Simulation summary

PtPdAgO4 (space group Imma)
functional: r²SCAN
shortest Pt–O distance: 2.02 Å
shortest Pd–O distance: 2.05 Å
shortest Ag–O distance: 2.26 Å

KB3SeO7 (space group P21/c)
functional: r²SCAN
remark: without LO-TO splitting
ω_max(Γ): 1536 cm^-1

C20H22Br2N2O2 (space group P-1)
functional: r2SCAN+rVV10
∂Eg/∂p: 66.1 meV/GPa
calculated hydrostatic deformation potential of the gap (dE_g/dlnV): -0.88 eV
calculated volume deformation potential of the minimum direct band gap: -0.94 eV
B: 13.3 GPa

Sn3Ni3Au(010) surface (space group Cm), d_slab = 8.0 Å
functional: PET-OMat-S (machine-learned potential)
surface energy: 1.1 J m⁻²

La3Sr8BaO12(201) surface (space group P4/mmm)
functional: r²SCAN
surface energy: 0.6 J m⁻²

BiGdO3 (space group R-3)
functional: r²SCAN
energy above hull (E_hull): 81 meV per atom
crystal binding energy relative to isolated atoms: 5.42 eV/atom
density ρ: 8.66 g/cm^3
formation energy per atom including spin-orbit coupling: -2.362 eV/atom

sudovikovite (PtSe2), at a temperature of 300 K
functional: r2SCAN+rVV10
median free path of the heat carriers: 87 nm
median group speed of heat-conducting phonon modes: 2.4 km/s
median lifetime of heat-carrying phonons: 27 ps

P63/mmc PtSn(10-10) on Pm-3m BaZrO3(100)
functional: r2SCAN+rVV10 with HSE06 band edges
remark: this method failed a lab check: a barrier's change between two metals on one substrate
n-type Schottky barrier height: 1.38 eV
p-type Schottky barrier height: 3.30 eV